Simulation summary

DFT (r2SCAN) predicts that the Pt-Cu-Sn compound Pt6Cu5Sn [Cmmm] has a Drude plasma frequency of 6.01 eV, a r.m.s. Fermi speed of 7.26 ×10⁵ m/s, a resistivity–mean free path product (ρλ) of 10.4 ×10⁻¹⁶ Ω m², a minimum plasma frequency of 5.76 eV, a Drude plasma energy (maximum over directions) of 6.28 eV and a ρλ product along the best axis of 10.1 ×10⁻¹⁶ Ω m². DFT (r2SCAN) predicts that the Hf-Ti-Pt compound Hf2TiPt9 [P4/mmm] has a Fermi-level DOS including spin-orbit effects of 0.11 per eV per atom and an atomization energy per atom with SOC of 6.29 eV per atom. r2SCAN with spin–orbit coupling gives Ag2ZnSiTe4 [I-4] (remark: The undoped crystal's own electrons and holes change the coefficient by 10 μV/K or more up to 10¹⁸ per cm³ at 900 K, and the second set's often at heavier doping and lower temperature too. Those values hang on the gap, and on giving electrons and holes the same relaxation time. r2SCAN usually makes a gap too narrow. HSE06 gives these bands a gap of 1.38 eV) a Seebeck coefficient S of the undoped material at 600 K of -308 uV/K and a Seebeck coefficient S of the undoped material at 900 K of -134 uV/K. r2SCAN+rVV10 predicts that Ba2IClF2 [P4mm] has a ΔE(VB1–VB2) of 0.00 eV. hybrid DFT (HSE06) gives Zr2N2Se [P63/mmc] a net magnetic moment μ of 0.0 μB/atom. hybrid DFT (HSE06) predicts that the (101) surface of Zr5Te4 [I4/m] (7.2 Å film) (remark: doubtful: it includes the strain energy of another functional's geometry) has an E_surf of 1.2 J/m2. DFT (r2SCAN) predicts that ordered ZnS0.25Se0.75 [Amm2] has a maximum first-shell bond length around sulfur of 2.378 Å. DFT (r2SCAN) predicts that barium thiocyanate [C2/c] has an E_hull of 135 meV/atom, an E_coh per atom of 5.27 eV per atom and a mass density of 2.75 g/cm^3. Boltzmann equation in r2SCAN+rVV10 predicts that the barium magnesium phosphide BaMg2P2 [P-3m1] has a coherence fraction κC/(κP + κC) at 300 K from r2SCAN BTE calculations of 1.20 %, a lattice thermal conductivity anisotropy ratio κ_max/κ_min at 300 K (BTE, r2SCAN) of 1.32, a smallest eigenvalue of the κL tensor at 300 K (r2SCAN-BTE) of 5.65 W m-1 K-1, a r2SCAN Boltzmann-equation mean phonon linewidth relative to frequency at 300 K of 1.15 % and an average κL at 300 K (BTE, r2SCAN) of 6.85 W m-1 K-1. DFT (r2SCAN) gives the yttrium rhodium iridium phosphide Y2RhIr3P4 [P-4m2] an imaginary dielectric function ε2 (interband only) at 3 eV of 13 and an imaginary dielectric function ε2 (interband only) at 5 eV of 8.7. DFT (r2SCAN) gives CoPtGe2Si2 [R-3m] a mass density of 8.302 g/cm^3, an avg. NN distance rNN of 2.371 Å, a cell parameter a of 3.929 Å, a unit cell dimension c of 20.44 Å and an avg. NN distance at the Pt site (8 neighbors) of 2.564 Å. r2SCAN+rVV10 shifted to the HSE06 gap gives C13H15F5OZn [P-1] a n∞ of 1.62, a clamped-ion dielectric permittivity ε(∞) of 2.63, a refractive index at 589 nm of 1.65, a zero-frequency electronic birefringence Δn(0) of 0.175, an optical anisotropy Δn (589 nm) of 0.194 and an Abbe number Vd of 36. r2SCAN with spin–orbit coupling predicts that Cs2ThI4Br2 [C2/m] has a r2SCAN band gap with spin-orbit coupling of 3.50 eV. DFT (r2SCAN) gives Zr3PdPt2ZnIn2 [Amm2] a worst-axis resistivity scaling figure of merit ρ0 × λ of 202 ×10⁻¹⁶ Ω m². r2SCAN+rVV10 shifted to the HSE06 gap gives C10H14Br2Ru [P-1] a n∞ of 1.86, a clamped-ion dielectric permittivity ε(∞) of 3.47, a refractive index at 589 nm of 1.92, a zero-frequency electronic birefringence Δn(0) of 0.096, an optical anisotropy Δn (589 nm) of 0.119 and an Abbe number Vd of 21. PET-OMat-S (machine-learned potential) predicts that Na2InGaSe4 [I-4] has a volume per atom of 30 Å^3/atom.